compound & space group & case & functional & result \\
\hline
MnMoV$_{6}$ & No. 123 & - & r²SCAN & bulk modulus 147 GPa \\
triclinic WO3 & P-1 & N on O's site, site 2i at 0.22 0.03 1.01 & r²SCAN with HSE06 band edges & no. of unpaired electrons for defect charge +1 2; no. of unpaired electrons for defect charge -1 0.00 \\